## K2AgYCl6 (space group P21/c)
r2SCAN+rVV10 results
ΔE_hull: 23 meV atom⁻¹
E_coh: 3.89 eV per atom
calculated density: 3.00 g/cm^3

## VWSb (space group #139)
r2SCAN results
volume per atom: 19.6 Å³ per atom

## CaCr₂(P₂O₇)₂ (space group #1)
r2SCAN+U results
B/G ratio: 1.55
v_l: 7.10 km s⁻¹
speed of sound (transverse waves): 4.18 km s⁻¹
Debye-averaged speed of sound: 4.63 km s⁻¹
Debye temp.: 607 K
theoretical minimum κ_L: 1.7 W/m-K

## C4H10Cl2FeN2 (space group C2/c)
r2SCAN+rVV10 results
ΔE_hull: 138 meV atom⁻¹
E_coh: 4.10 eV per atom
calculated density: 1.86 g/cm^3

## D019 ZrNi₃ (space group #194)
r2SCAN results
critical temperature T_c (Coulomb pseudopotential μ* = 0.10): 0.00 K
critical temperature T_c (Coulomb pseudopotential μ* = 0.16): 0.00 K

## SrCa₂In₂Ge (space group #63)
PBEsol results
volume per atom: 29.4 Å³ per atom

## FeZn₇ (space group #225)
r2SCAN results
relative change in magnetic moment per unit volumetric strain, (dM/M)/(dV/V): 0.87
B: 101 GPa

## AgMg₂AlSe₄ (space group #121), at a temperature of 300 K
r2SCAN+rVV10 results
100 × F_cubic/F_harmonic at classical thermal displacements: 21
4ph percentage of the scattering rate of heat-carrying modes: 25
coherence contribution to lattice thermal conductivity in percent: 4

## RbHoS2 (space group R-3m)
r2SCAN+rVV10 results
Rb c-axis RMS displacement at 298 K: 0.106 Å
Rb RMS displacement ⊥ c at 298 K: 0.126 Å
Ho c-axis RMS displacement at 298 K: 0.091 Å
Ho RMS displacement ⊥ c at 298 K: 0.081 Å
S c-axis RMS displacement at 298 K: 0.091 Å
S RMS displacement ⊥ c at 298 K: 0.090 Å

## Y2Pd2Al3 (space group C2/m)
r2SCAN results
Y-4d N(E_F) per eV per Y atom: 0.94
Pd-4d N(E_F) per eV per Pd atom: 0.16
Al-3p N(E_F) per eV per Al atom: 0.42

## LaCu₃Zn (space group #107)
r2SCAN results
volume per atom: 17.6 Å³ per atom

## KSn(SO4)F (space group P-1), electrons
r2SCAN+SOC results
900 K Seebeck coefficient when doped to 1e+18 carriers per cubic centimeter: -758 μV K⁻¹
900 K Seebeck coefficient when doped to 1e+19 carriers per cubic centimeter: -560 μV K⁻¹
900 K Seebeck coefficient when doped to 1e+20 carriers per cubic centimeter: -363 μV K⁻¹
900 K Seebeck coefficient when doped to 1e+21 carriers per cubic centimeter: -172 μV K⁻¹

## MgSb₂O₄ (space group #135), Sb_Mg center, at the chemical potential limit most favorable to the defect
r2SCAN with HSE06 band edges results
defect formation enthalpy with the Fermi energy at midgap: 1.41 eV

## Ca₄BiAsO (space group #107), conduction electrons
HSE06+SOC results
highest power factor normalised by the relaxation time at room temperature: 4.2 ×10¹⁰ W/(m K² s)
highest power factor normalised by the relaxation time at 600 K: 14 ×10¹⁰ W/(m K² s)
highest power factor normalised by the relaxation time at 900 K: 26 ×10¹⁰ W/(m K² s)

## SnGe₃SeS₂Te (space group #6)
r2SCAN+rVV10 results
ΔE_f: -0.22 eV per atom

## 2H-cuprous ferrite
r2SCAN+U results
energy separation to the next valence band of the same spin: 0.00 eV

## ZrNi₅Al₂ (space group #139)
r2SCAN results
11 component of the elastic stiffness tensor in Voigt notation: 272 GPa
12 component of the elastic stiffness tensor in Voigt notation: 113 GPa
13 component of the elastic stiffness tensor in Voigt notation: 156 GPa
33 component of the elastic stiffness tensor in Voigt notation: 231 GPa
44 component of the elastic stiffness tensor in Voigt notation: 117 GPa
66 component of the elastic stiffness tensor in Voigt notation: 91.6 GPa

## SrMgPd₂Si₂ (space group #164)
r2SCAN results
volume per atom: 19.4 Å³ per atom

## BaSr₂OsO₆(O₂) (space group #10)
r2SCAN results
volume per atom: 13.8 Å³ per atom

## ordered GaTe₀.₂₅S₀.₇₅ (space group #156), (0001) plane strained biaxially by -2.25%
HSE06+D3(BJ) results
calculated bandgap energy: 0.49 eV

## chalcopyrite AIS (space group #122), Lu_Ag center, with 25% lutetium
PBEsol results
lattice constant a: 5.935 Å
cell parameter along the c axis: 11.51 Å
mean dopant-site bond length (CN = 4): 2.522 Å
change in average atomic volume: 6.212 %

## hexagonal cesium vanadium trichloride (space group #194)
PBE0 results
remark: not the ground state
min. optical phonon freq. at Γ (imag. as negative): 26.92 cm^-1

## Cd₃Zn₄SSe₆ (space group #8), +1.5% uniaxial deformation along [010]
Stillinger-Weber (force field) results
energy relative to the unstrained structure: 1.544 meV atom⁻¹
uniaxial stress (+ tensile, − compressive): 1.374 GPa

## Ca₂AlO₃F (space group #129)
r2SCAN results
B/G ratio: 1.87
v_l: 8.06 km s⁻¹
speed of sound (transverse waves): 4.51 km s⁻¹
Debye-averaged speed of sound: 5.02 km s⁻¹
Debye temp.: 659 K
theoretical minimum κ_L: 1.9 W/m-K